formula & space group & case & method & remark & result & lab value \\
\hline
Pd4B & R-3m & - & GGA-PBEsol & - & density of states within about 0.2 eV of the Fermi level 0.571 states/eV per atom & - \\
Cs$_5$Br$_4$Cl & Immm, no. 71 & - & r2SCAN+rVV10 shifted to the HSE06 gap & - & onset of direct absorption at 1 per μm 5.65 eV; theoretical onset above band gap 0.05 eV; onset of direct absorption at 10 per μm 6.17 eV; direct absorption at 589 nm 0.00 per μm; efficiency of an ideal solar cell 0.5 μm thick by direct absorption 0.0 % & - \\
C$_{20}$H$_{20}$CoN$_6$O$_{10}$ & P$\bar{1}$, no. 2 & - & r2SCAN+rVV10 & - & magnetic moment 0.05 μB/atom & - \\
Rb$_2$KCeBr$_6$ & P2$_1$/c, no. 14 & - & r2SCAN+U & - & magnetic moment 0.10 μB/atom & - \\
Ra3SrBi2O9 & P-3m1 & - & r²SCAN & - & electrons per atom (filled shells, Bi 6s) 1.0; band centre from the valence band top (filled shells, Bi 6s) -8.23 eV; electrons per atom (filled shells, Bi 6p) 1.1; band centre from the valence band top (filled shells, Bi 6p) -3.42 eV; electrons per atom (filled shells, O 2p) 5.2; band centre from the valence band top (filled shells, O 2p) -1.30 eV & - \\
SrCa$_5$O$_6$ & C2/m, no. 12 & - & HSE & - & formation energy -2.94 eV/atom & - \\
YFeOSe2 & C2/m & - & HSE & doubtful: the cell isn't fully relaxed & volume 17.3 Å³/atom & - \\
IrGa$_2$ & Pnma, no. 62 & - & r²SCAN & - & formation energy -0.48 eV/atom & - \\
amorphous silicon boron strontium oxide (B/(Si+B+Sr) = 0.12, Sr/(Si+B+Sr) = 0.07) & - & - & r2SCAN+rVV10 & a learned potential made the glass & density 2.256 g/cm³; Young's modulus 50.993 GPa; mean coordination of the cations 4.014; mean bond length 1.706 Å; formation energy -2.928 eV/atom & - \\
Heusler Ni$_2$ZrAl & - & - & r2SCAN+D4 & - & volume 14.0 Å³/atom & - \\
C$_{13}$H$_{11}$N$_3$O & P$\bar{1}$, no. 2 & - & r2SCAN+rVV10 & - & shear modulus 5.9 GPa; Young's modulus 15.5 GPa; Poisson ratio 0.31; density 1.43 g/cm³; hydrostatic bulk modulus 11.7 GPa; universal anisotropy index 5.1 & - \\
Ag2GaBSeS3 & P1 & - & r²SCAN & - & mean electronic relative permittivity 7.018; long-wavelength refractive index (mean over directions) 2.649 & - \\
MgCd$_3$Zn$_2$Te$_6$ & P3m1, no. 156 & - & GGA-PBEsol & - & electron effective mass 0.08 m_e & - \\
RbNa$_2$Sn$_2$Cl$_7$ & Imm2, no. 44 & - & HSE & - & theoretical least direct gap 2.57 eV; theoretical band gap with spin-orbit coupling 2.38 eV; theoretical least direct gap with spin-orbit coupling 2.40 eV & - \\
Zr3Se4Te2 & - & sheet & GGA-PBEsol & doubtful: the k-mesh, or the interpolation on it, may be too coarse & work function 5.14 eV & - \\
CuAu-ordered Ga2AsP & P-4m2 & - & HSE & - & theoretical least direct gap 1.90 eV; density 4.71 g/cm³; energy above competing phases 9 meV/atom & GaP0.5As0.5 (alloy, F-43m): smallest direct gap 2.04 eV (polycrystal, 1e+17 carriers per cm³, 300 K, electroreflectance) \\
Hf$_2$Nb$_2$Mn$_6$GaAl(11$\bar{2}$0) slab & R3m, no. 160 & - & r²SCAN & - & surface energy 2.16 J/m2 & - \\
ScHf$_2$Sb & Cmcm, no. 63 & - & r²SCAN & metallic, and in good metals electrons carry most of the heat & bulk over shear modulus 1.86; longitudinal sound speed 4.12 km/s; transverse sound speed 2.30 km/s; mean sound speed 2.56 km/s; Debye temperature 269 K; minimum lattice thermal conductivity 0.60 W/(m K) & - \\
CdHg3S4 & R3m & - & vdW-DF2 & - & shear modulus (Hill average) 11.99 GPa; Young's modulus (Hill average) 32.81 GPa; elastic constant C11 62.23 GPa; elastic constant C12 33.40 GPa; elastic constant C13 29.08 GPa; elastic constant C33 66.33 GPa & - \\
Fe2P-type Pt$_2$Ge & P$\bar{6}$2m, no. 189 & - & r²SCAN & - & plasma frequency 4.26 eV; rms Fermi velocity 7.50 ×10⁵ m/s; resistivity times mean free path 20.9 ×10⁻¹⁶ Ω m²; lowest plasma frequency 3.77 eV; highest plasma frequency 5.10 eV; resistivity times mean free path along best axis 14.6 ×10⁻¹⁶ Ω m² & - \\
Ga$_2$SiS & I$\bar{4}$2d, no. 122 & under uniaxial strain of +2% in the [100] direction, other dimensions fixed & GGA-PBEsol & doubtful & static dielectric constant 16.2 & - \\
Ga$_7$AlAs$_8$ & F$\bar{4}$3m, no. 216 & O-on-As substitution (OAs), lattice site 16e (0.38, 0.38, 0.38), growth environment where the defect forms most readily & r2SCAN with HSE06 band edges & - & formation energy with Fermi level in mid gap 3.71 eV & - \\
Pnma BaSi2O5(100) on I4/mmm La2O2Te(101) & - & - & r2SCAN+rVV10 with HSE06 band edges & - & valence offset (film less substrate) -3.88 eV; conduction offset (film less substrate) 0.19 eV & - \\
C$_6$H$_6$N$_2$O$_3$ & P$\bar{1}$, no. 2 & - & r2SCAN+rVV10 & - & elastic constant (C44) 8.7 GPa; elastic constant (C55) 6.1 GPa; elastic constant (C66) 3.5 GPa; elastic constant (C14) 1.3 GPa; elastic constant (C15) -0.3 GPa; elastic constant (C16) -1.1 GPa & - \\